Simulation summary

* RuPd3Al4 [P4/mmm]: r2SCAN states at the Fermi level 0.29 per eV per atom
* Ca2ZnIn [P4/mmm]: r2SCAN states at the Fermi level 0.51 per eV per atom
* BaLa2Ag [P4mm]: r2SCAN states at the Fermi level 0.86 per eV per atom
* Y2ScCu3Ga4 [P-4m2]: r2SCAN states at the Fermi level 0.49 per eV per atom
* LaYGe2 [Pmc2_1]: r2SCAN states at the Fermi level 0.54 per eV per atom
* RhCuZnIn [F-43m]: r2SCAN states at the Fermi level 0.39 per eV per atom
* LaMgSb3 [Pbcm]: r2SCAN+rVV10 states at the Fermi level 0.32 per eV per atom
* Hf2IrPd [C2/m]: r2SCAN states at the Fermi level 0.65 per eV per atom
* Y3Zn9Si2 [Immm]: r2SCAN states at the Fermi level 0.31 per eV per atom
* Pd14PtIn [Amm2]: r2SCAN states at the Fermi level 1.28 per eV per atom
* BaNiPaSe4 [P21/m]: r2SCAN+rVV10 states at the Fermi level 0.25 per eV per atom
* Ti5Se4 [I4/m]: r2SCAN states at the Fermi level 0.48 per eV per atom